First-principles data

Crystal	Space group	System	Theory	Remark	Result
Ca₃C₃Se	P1, No. 1	-	r²SCAN	-	elastic constant (C11) 126 GPa; elastic constant (C12) 25.3 GPa; elastic constant (C13) 26.2 GPa; elastic constant (C22) 120 GPa; elastic constant (C23) 61.0 GPa; elastic constant (C33) 105 GPa
ScGe(001) on top of MgO(100)	-	-	r²SCAN+rVV10	-	shortest distance across 2.19 Å; interface dipole 1.65 eV
ZnZr2WO8	P-1	-	HSE06	-	theoretical band gap 4.3 eV
V₈Fe	I4/mmm, No. 139	-	r²SCAN	-	unscreened plasma energy of free electrons 5.41 eV; least unscreened plasma energy over polarisations 4.79 eV; lowest plasmon 10.56 eV; plasmonic quality −ε1/ε2 at 633 nm 0.02; sunlight absorbed by an opaque piece 36 %; daylight through a 10 nm film 18 %
LaAuInGa2	Imm2	-	MACE-MPA-0 (machine-learned potential)	-	volume 23 Å³/atom
Hg3Se2Cl2	I213	interstitial Hg	HSE06	further charges may be stable	transition level above valence band (+2/0) 2.26 eV; transition level below conduction band (+2/0) 0.62 eV
BaRh₂B₂	I4/mmm, No. 139	p-type transport	r²SCAN with spin–orbit coupling	The undoped crystal's own electrons and holes change the coefficient by 10 μV/K or more up to 10²¹ per cm³ at 300 K, up to 10²¹ at 600 K and up to 10²¹ at 900 K, and the second set's often at heavier doping and lower temperature too. Those values hang on the overlap, and on giving electrons and holes the same relaxation time. r2SCAN can close a real gap	Seebeck coefficient at 900 K (doping 1e+18 per cm³) 16 μV/K; Seebeck coefficient at 900 K (doping 1e+19 per cm³) 16 μV/K; Seebeck coefficient at 900 K (doping 1e+20 per cm³) 17 μV/K; Seebeck coefficient at 900 K (doping 1e+21 per cm³) 22 μV/K
TlCuSe₄	P2₁2₁2₁, No. 19	temperature: 300	r²SCAN+rVV10	-	lattice thermal conductivity along c at 300 K by the Boltzmann equation in r2SCAN 0.24 W/(m K)
KErIn₂I₆	R3, No. 146	-	r²SCAN+rVV10	-	distance to the next valence band 0.41 eV
Fe8Rh3Pt2Ni3	Amm2	-	PBEsol	-	density of states within about 0.4 eV of the Fermi level 1.075 states/eV per atom; spin polarisation near the Fermi level -9.55 %; largest spin moment on one atom 2.723 μB
BaHfAu₂Ga₂	P6̄m2, No. 187	-	r²SCAN	-	elastic constant (C11) 175 GPa; elastic constant (C12) 83.1 GPa; elastic constant (C13) 32.9 GPa; elastic constant (C33) 119 GPa; elastic constant (C44) 27.6 GPa
Ho2IrGa3	Cm	-	r²SCAN	-	density 10.47 g/cm³; energy above competing phases 45 meV/atom; states at Fermi level 0.53 per eV per atom
melt-quenched amorphous Ge₃₄Te₄₅Se₂₁	-	-	r²SCAN+rVV10	a learned potential made the glass; this method failed its lab check; its conductivities tend to be low	Allen-Feldman thermal conductivity (600 K) 0.142 W/(m K)
Sr₂PtZnN	P2₁/m, No. 11	-	r²SCAN	-	field gradient Vzz (Zn) -13.3 ×10²¹ V/m²; field gradient's asymmetry (Zn) 0.88; quadrupole coupling size (Zn) 39.3 MHz; highest NQR line (Zn) 10.6 MHz; field gradient Vzz (N) 2.37 ×10²¹ V/m²; field gradient's asymmetry (N) 0.46
BaCa2Sb2	P-3m1	at 600 K	r²SCAN+rVV10	-	lattice thermal conductivity within one 100 nm grain (a) 1.2 W/(m K); lattice thermal conductivity within one 100 nm grain (b) 1.2 W/(m K); lattice thermal conductivity within one 100 nm grain (c) 1.3 W/(m K)
La₂ScPd₄Si₃	P4̄m2, No. 115	-	r²SCAN	-	interband ε2 (0.5 eV) 54; interband ε2 (0.75 eV) 49; interband ε2 (1 eV) 25; interband ε2 (1.25 eV) 21; interband ε2 (1.5 eV) 21; interband ε2 (2 eV) 12
SnS2	Fd-3m	O on S's site, in the growth that favours it most	r²SCAN with HSE06 band edges	-	formation energy with Fermi level in mid gap 0.69 eV
RbCaInCl₄	I4mm, No. 107	-	r²SCAN+rVV10	-	energy above hull 71 meV/atom; cohesive energy 3.67 eV/atom; density 2.84 g/cm³
Mg₂PtSi(0001)	P6₃/mmc, No. 194	outermost layer Mg, subsurface PtSi	r²SCAN	-	work function 2.1 eV
Cu7O8	Immm	-	r²SCAN	-	largest atomic moment 0.72 μB; magnetisation 0.08 T; size of the spin polarisation at Fermi level 14 %; lead of parallel spins over the best other order -25 meV per magnetic atom
Gd₂Mn₃Cu₉P₇	P6̄, No. 174	-	r²SCAN	-	net magnetic moment 0.4 μB/atom
CaPtF6	R-3	-	r²SCAN	-	distance to the next valence band 0.00 eV
Ca₄CuIn₁₂	Im3̄m, No. 229	-	r²SCAN	-	permittivity at 633 nm (ε1) -24; permittivity at 633 nm (ε2) 18
Sr3Al2Ge2	Immm	dilute Ag solute	r²SCAN	it replaces Al; with a chemical potential of -0.41 eV for the replaced atom	heat of solution from its element -0.09 eV
Mn₃FeAl₄	P4/mmm, No. 123	-	SevenNet-0 (machine-learned potential)	without LO-TO splitting	highest zone-center phonon frequency 319 cm-1
LiSi6N4	P1	neutral N vacancy, N-rich	r²SCAN	-	formation energy 4.1 eV
LaCoSb₂	P4/nmm, No. 129	-	PBEsol	the magnetic order is undecided	largest atomic moment 0.81 μB; magnetisation 0.00 T; size of the spin polarisation at Fermi level 0.00 %; lead of parallel spins over the best other order -1 meV per magnetic atom
TiMo₂W₃PtAl	P1, No. 1	-	EAM (force field)	-	volume 17 Å³/atom
RhPt6Al	P4/mmm	-	r²SCAN	-	magnetisation 0.23 T; spin polarisation at Fermi level -34 %
disodium hexachloropalladate (Na₂PdCl₆)	P2₁/c, No. 14	-	r²SCAN	-	energy above hull 0.0 meV/atom; cohesive energy 2.82 eV/atom; density 2.91 g/cm³
Ag₂MnF₈	C2/m, No. 12	-	r²SCAN+U	-	largest spin moment within a sphere 2.51 μB
C6H6KNaO7	P-1	-	r²SCAN+rVV10	-	elastic constant (C11) 49.6 GPa; elastic constant (C12) 24.8 GPa; elastic constant (C13) 19.6 GPa; elastic constant (C22) 48.4 GPa; elastic constant (C23) 13.8 GPa; elastic constant (C33) 46.9 GPa